Crystal & Space group & Theory & Result \\
\hline
SmMgIn & P-62m & r2SCAN & shear modulus of elasticity 41.5 GPa; Young's modulus (Y) 100 GPa; ν 0.20; mass per unit volume 6.08 g/cm³; K 56.2 GPa; universal anisotropy index A^U 0.31 \\
BaNiNpO$_{6}$ & C2 & HSE06 & calculated smallest direct gap 2.51 eV; calculated electronic band gap E$_{g}$ with SOC included 2.23 eV \\